Computed values

| crystal | symmetry | functional | unit cell volume (Z = 2) [Å³] |
|---|---|---|---|
| RbLiWO$_4$ | I-4 | MACE-MPA-0 (machine-learned potential) | 280.5 |